| Crystal | Space group | Case | Method | Remark | Result | experiment |
|---|---|---|---|---|---|---|
| MoRh2 | Cmcm | - | PBEsol | - | DOS near EF (about ±0.2 eV) 0.728 states/eV per atom; G_Hill 156.4 GPa; Young's modulus (Voigt–Reuss–Hill average) 400.2 GPa; Poisson's ratio from the Hill-averaged bulk and shear moduli 0.279; longitudinal wave velocity of the polycrystalline aggregate 6.531 km/s; transverse elastic wave velocity in the polycrystal 3.615 km/s | - |
| BaPtBiO6 | P312 | +1% uniaxial strain along [11-20], other dimensions held | v2-sregTM | - | DOS near EF (about ±0.2 eV) 0.874 states/eV per atom | - |
| Ru3PtAl4 | R-3m, rhombohedral | +1.5% biaxial (0001) strain at constant perpendicular cell length | r2SCAN | doubtful: the average over energy may be far from the value at the Fermi level itself, and can even change the other way | DOS near EF (about ±0.2 eV) 0.314 states/eV per atom | - |
| Ca5RhPd4 | P4/mmm | - | SCAN+rVV10 | - | DOS near EF (about ±0.2 eV) 0.345 states/eV per atom | - |
| ZnV2Se4 | C2/m, monoclinic | +1.5% biaxial (001) strain at constant perpendicular cell length | PBEsol | - | DOS near EF (about ±0.2 eV) 0.516 states/eV per atom; E_strain 3.970 meV per atom; mean in-plane stress (negative in compression) 2.567 GPa | - |
| Ge3Pb4C3 | R3m, rhombohedral | - | TASK | - | DOS near EF (about ±0.2 eV) 0.319 states/eV per atom | - |
| Co2Te | Cmcm, orthorhombic | - | rev-vdW-DF2 | - | DOS near EF (about ±0.2 eV) 0.667 states/eV per atom; spin polarisation near the Fermi level 35.71 %; largest atomic spin magnetic moment 1.239 μB; magneto-crystalline anisotropy energy per atom (positive values indicate an easy axis) 0.613 meV per atom; K_MCA (> 0 for an easy axis) 5.671 MJ/m³; local orbital moment on the most magnetic species 0.047 μB | - |
| ScTaCoSi2 | C2/m | - | r2SCAN+rVV10 | - | DOS near EF (about ±0.2 eV) 0.602 states/eV per atom | - |
| NiAs-type chromium monotelluride | - | - | PBEsol+SOC | - | DOS near EF (about ±0.2 eV) 0.689 states/eV per atom; largest atomic spin magnetic moment 3.227 μB; maximum magnitude of the site-projected orbital moment 0.007 μB | ordered moment = 2.45 μB (NiAs type, for Cr) |
| VMo5Ge2 | P-4m2 | - | HSE06 | - | DOS near EF (about ±0.2 eV) 0.392 states/eV per atom | - |
| CrIr3 | Pm-3m, cubic | +2% [111] uniaxial strain | PBEsol | - | DOS near EF (about ±0.2 eV) 0.725 states/eV per atom; mean magnitude of the group velocity on the Fermi surface 5.545 10⁵ m/s; spin polarisation near the Fermi level 40.97 %; largest atomic spin magnetic moment 1.675 μB; E_strain 11.12 meV per atom; uniaxial normal stress (compression negative) 12.91 GPa | - |
| TiTaNiGa5 | P4/mmm, tetragonal | - | HSE12 | - | DOS near EF (about ±0.2 eV) 0.276 states/eV per atom; spin polarisation near the Fermi level -14.85 %; largest atomic spin magnetic moment 1.263 μB | - |
| CsNaHgBi | R3m, rhombohedral | - | HSE06 | - | DOS near EF (about ±0.2 eV) 0.797 states/eV per atom | - |
| SrVS3 | Cmc21, orthorhombic | - | r2SCAN | - | DOS near EF (about ±0.2 eV) 0.378 states/eV per atom; spin polarisation near the Fermi level 67.82 %; largest atomic spin magnetic moment 0.927 μB | - |
| LaIrRhSnP | P4/nmm | - | HSE12 | - | DOS near EF (about ±0.2 eV) 0.263 states/eV per atom | - |
| Sn2Pb7Si | Cm | - | LDA | - | DOS near EF (about ±0.2 eV) 0.212 states/eV per atom | - |